First-principles data

formula; symmetry; case; theory; result
InGaAl2Bi3As; Cm; -; a learned potential, harmonic, at constant volume, without any electrons' part, on a structure that the potential relaxed and DFT didn't; harmonic heat capacity at 298 K by a learned potential 188.0 J/(mol K)
brownmillerite-type Ca2MnGaO5; Ima2; -; r2SCAN+U; "energy above hull 0.0 meV/atom; states at Fermi level 0.06 per eV per atom; unenhanced Sommerfeld coefficient 1.35 mJ/(mol K²); density 4.29 g/cm³"
Sc4Fe3Ga16; P4/mmm; -; r2SCAN meta-GGA; "energy above hull 20 meV/atom; cohesive energy 3.67 eV/atom; states at Fermi level 0.33 per eV per atom; unenhanced Sommerfeld coefficient 17.7 mJ/(mol K²); density 6.48 g/cm³"
Sc3SnC; Pm-3m; -; DFT (PBEsol); "mean linear thermal expansion coefficient at 300 K 8.203 10⁻⁶/K; mean Grüneisen parameter at 300 K 1.337; heat capacity at constant pressure at 300 K 110.25 J/(mol K); entropy at 298.15 K 128.50 J/(mol K)"
MgNiRhGe; F-43m; -; r2SCAN meta-GGA; "energy above hull 127 meV/atom; cohesive energy 4.30 eV/atom; states at Fermi level 0.74 per eV per atom; unenhanced Sommerfeld coefficient 7.00 mJ/(mol K²); density 8.06 g/cm³"
Ti3In2 (0001) surface; R-3m; thickness t = 9.8 Å; PBEsol+DMFT; electronic heat capacity coefficient γ 11.730 mJ/(mol K²)
Ti5TaC6; C2/m; -; PBEsol+DMFT at 600 K with a fixed double counting; "magnetic ions' share of the states at the poorer edge of the gap by DMFT, taken as 0 if there is no gap or a wide band sets it 0.00 %; electronic heat capacity coefficient by DMFT 6 mJ/(mol K²)"
Ba2PN3; P-1; -; r2SCAN meta-GGA; "vibrational entropy (50 K) 19.2 J/(mol K); vibrational entropy (100 K) 52.8 J/(mol K); vibrational entropy (200 K) 106.2 J/(mol K); vibrational entropy (298 K) 147.0 J/(mol K); vibrational entropy (600 K) 235.2 J/(mol K); vibrational entropy (1000 K) 307.2 J/(mol K)"
Ca2RhIr3Si4; P-4m2; -; r2SCAN meta-GGA; "energy above hull 51 meV/atom; cohesive energy 5.94 eV/atom; states at Fermi level 0.42 per eV per atom; unenhanced Sommerfeld coefficient 10.0 mJ/(mol K²); density 8.67 g/cm³; formation energy with spin-orbit coupling -0.971 eV/atom"
MgAg4Au5; P4/mmm; -; r2SCAN meta-GGA; "energy above hull 35 meV/atom; cohesive energy 3.20 eV/atom; states at Fermi level 0.26 per eV per atom; unenhanced Sommerfeld coefficient 6.1 mJ/(mol K²); density 13.63 g/cm³; formation energy with spin-orbit coupling -0.164 eV/atom"
Zr2V3W; R-3m; -; r2SCAN meta-GGA; "energy above hull 33 meV/atom; cohesive energy 5.57 eV/atom; states at Fermi level 1.37 per eV per atom; unenhanced Sommerfeld coefficient 19.32 mJ/(mol K²); density 8.40 g/cm³; formation energy with spin-orbit coupling -0.008 eV/atom"
Y4SnTe2S; Imma; -; r2SCAN+rVV10; "energy above hull 51 meV/atom; cohesive energy 5.21 eV/atom; states at Fermi level 0.38 per eV per atom; unenhanced Sommerfeld coefficient 7.12 mJ/(mol K²); density 5.79 g/cm³; formation energy with spin-orbit coupling -1.594 eV/atom"